Calculated properties

Calculations on YTaN2O in P4mm with HSE06 hybrid DFT yield a formation enthalpy of -1.94 eV atom⁻¹.

With r2SCAN+rVV10, we obtain for tin dioxide (100) (P42/mnm) covered by ditantalum nitride (10-10) (P-31m), lattice match 2 (remark: this method failed a lab check: work of separation) a work of separation per unit area of 3.72 J/m2.

With r2SCAN + SOC, we obtain for p-type transport in ZnBeSe2 in I-42d a Seebeck coefficient (1e+18 cm⁻³ doping, 300 K) of 498 uV/K, a Seebeck coefficient (1e+19 cm⁻³ doping, 300 K) of 304 uV/K, a Seebeck coefficient (1e+20 cm⁻³ doping, 300 K) of 133 uV/K and a Seebeck coefficient (1e+21 cm⁻³ doping, 300 K) of 46 uV/K.

With r2SCAN meta-GGA, we obtain for TmB12C2 in Immm a mean atomic volume of 7.6 Å3/atom.

With HSE06 hybrid DFT, we obtain for CaHgO2 in R-3m a theoretical direct gap Eg^dir of 4.25 eV and a theoretical SOC-corrected band gap of 3.73 eV.

Calculations on BaAuGa2Ge in I-4m2 with r2SCAN meta-GGA yield an absolute value of the nuclear quadrupole coupling constant of gallium of 9.55 MHz, a highest ν_NQR(Ga) of 5.46 MHz, an EFG tensor eigenvalue Vzz for Ge of -13.0 ×10²¹ V/m², a ηQ(Ge) of 0.00, an absolute value of the nuclear quadrupole coupling constant of germanium of 61.5 MHz and a highest ν_NQR(Ge) of 10.2 MHz.

Calculations on TiW3 in P4/mmm with SOGGA yield a density of electronic states g(E) within roughly 0.2 eV on either side of the Fermi level of 0.693 states/eV per atom and a Fermi-surface average of vF of 6.011 10⁵ m/s.

With r2SCAN+rVV10, we obtain for aluminum antimonide (110) (F-43m) covered by Ti2AlN(10-10) (P63/mmc) a closest atomic contact across the interface of 2.56 Å and an interfacial dipole shift of -0.48 eV.

With r2SCAN meta-GGA, we obtain for MgSc2HfS6 in R3 an energy above the hull (EAH) of 51 meV per atom, an E_coh per atom of 5.32 eV atom⁻¹, a crystallographic density Dx of 3.83 g/cc and a SOC-corrected formation energy of -1.933 eV atom⁻¹.

With r2SCAN meta-GGA, we obtain for Cu9Zn2Ge in P4/mmm a single-crystal elastic constant C11 of 190 GPa, a single-crystal elastic constant C12 of 117 GPa, a single-crystal elastic constant C13 of 136 GPa, a single-crystal elastic constant C33 of 174 GPa, a single-crystal elastic constant C44 of 84.6 GPa and a single-crystal elastic constant C66 of 70.6 GPa.

With r2SCAN meta-GGA, we obtain for a C-on-Si antisite defect paired with N incorporated on the C sublattice (CSi–NC) in 4H-silicon carbide an ε(+1/0) − Ev of 1.36 eV and an ε(0/−1) − Ev of 2.48 eV.

With r2SCAN meta-GGA, we obtain for Ca2AgZn3Al4 in P-4m2 a real part of the dielectric function at 633 nm of -2.5 and an imaginary part of the dielectric function at 633 nm of 17.